DFT results

With r²SCAN+U, we obtain for monoclinic Fe₃Cs₄F₁₃ (P2/m, no. 10) a largest atomic moment of 4.04 μB, a magnetisation of 0.00 T and a lead of parallel spins over the best other order of -78 meV per magnetic atom. With r²SCAN, we obtain for CoTa₂C MAX phase a formation energy of -0.30 eV/atom. Calculations on SrGeN (P4/nmm) with anisotropic Eliashberg theory in PBEsol yield a superconducting temperature by anisotropic Eliashberg theory of 2.2 K. With GGA-PBE, we obtain for tetragonal TaZrSi (I4/mmm, no. 139) a density of 9.10 g/cm³, a cohesive energy of 7.01 eV/atom and a states at Fermi level of 0.50 per eV per atom. With r²SCAN+rVV10, we obtain for tetragonal Zn₂CuTi (P4/mmm, no. 123) a formation energy of -0.14 eV/atom. With HSE, we obtain for tetragonal LiYO2 (I41/amd) a net magnetic moment of 0.00 μB/atom. With r²SCAN, we obtain for cubic Zn₃Ru (Pm3̄m, no. 221) a shear modulus of 68 GPa and a Young's modulus of 179 GPa. With GGA-PBEsol, we obtain for Cd substituting for Ag in AgHF2 (R-3m) (1 in 8) a lattice constant a of 3.648 Å, a lattice constant c of 14.40 Å, a mean distance from the doped site to its 6 nearest neighbours of 2.259 Å and a change in volume per atom of -0.385 %.